Simulation summary

[r²SCAN] Ag1 F5 Mg1 (No. 15): volume of the conventional unit cell = 373.8 Å³, number of formula units Z = 4
[mBEEF] Ni4MnGe3 (Im-3m) (remark: not the ground state): volume of the conventional unit cell = 193.0 Å³, number of formula units Z = 2
[r²SCAN] ZrNi4In (F-43m): volume of the conventional unit cell (24 atoms) = 323.0 Å³, volume per atom = 13.46 Å³
[r2SCAN+rVV10] Pb3Sn3STe5 (Pmmm): volume of the conventional unit cell (Z = 1) = 380.8 Å³
[r²SCAN] Al2 La1 Os3 (No. 191): volume of the conventional unit cell = 106.3 Å³, number of formula units Z = 1
[r²SCAN] Au4 Ca1 Sc1 (No. 123): volume of the conventional unit cell (6 atoms) = 118.1 Å³, volume per atom = 19.69 Å³
[revTPSS] Ca3WO6 (P21/c): volume of the conventional unit cell (Z = 2) = 258.4 Å³, volume per atom = 12.92 Å³
[r2SCAN+U] Mo2O4(P2O7) (Pnma): volume of the conventional unit cell (Z = 4) = 850.2 Å³, volume per atom = 14.17 Å³
[r2SCAN+rVV10] In1 Se3 Y1 (No. 160): volume of the conventional unit cell (hexagonal axes) = 429.1 Å³, number of atoms in the cell = 15
[PBE+D3] zinc-blende CdS: volume of the conventional unit cell = 199.7 Å³, number of formula units Z = 4, volume per atom = 24.96 Å³
[rev-vdW-DF2] As1 Au1 K1 Rb1 (No. 11): volume of the conventional unit cell (Z = 2) = 246.5 Å³
[GGA-PBEsol] Se1 Si2 Te1 Zr2 (No. 99): volume of the conventional unit cell = 117.2 Å³, number of formula units Z = 1
[r²SCAN] Hf1 Pt1 Sc1 Zn1 (No. 99): volume of the conventional unit cell (Z = 1) = 71.86 Å³
[optB88-vdW] Au2 Ni1 Sc3 (No. 123): volume of the conventional unit cell = 109.5 Å³, number of atoms in the cell = 6
[vdW-DF3-opt2] PbCl2-type ThS2: volume of the conventional unit cell (12 atoms) = 265.7 Å³
[GGA-PBEsol] Al3 C1 W8 (No. 89): volume of the conventional unit cell = 170.7 Å³, number of atoms in the cell = 12
[PET-MAD-S 1.6+D3(BJ) (machine-learned potential)] Al2 Ga1 P3 (No. 156): volume of the conventional unit cell = 120.8 Å³, number of atoms in the cell = 6
[GGA-PBE] ordered Ta0.5Nb0.5N (No. 44): volume of the conventional unit cell = 87.69 Å³, number of atoms in the cell = 8
[r2SCAN+D3(BJ)-ATM] 1T-HfS2: volume of the conventional unit cell (Z = 1) = 67.67 Å³
[MEAM (force field)] Ni5 Pt3 (No. 160): volume of the conventional unit cell (hexagonal axes) = 306.7 Å³, number of formula units Z = 3
[GGA-PBEsol] ordered CuAlSe0.5S1.5 (No. 5): volume of the conventional unit cell = 300.7 Å³, number of atoms in the cell = 16, volume per atom = 18.79 Å³
[r²SCAN] Ta6SnSb (Pm-3): volume of the conventional unit cell (Z = 1) = 147.4 Å³
[r2SCAN+D4] Br2 F1 Li6 N1 (No. 225): volume of the conventional unit cell (Z = 4) = 546.4 Å³
[r²SCAN] Cu2 S2 Se2 Si1 Zn1 (No. 1): volume of the conventional unit cell (Z = 1) = 155.4 Å³, volume per atom = 19.42 Å³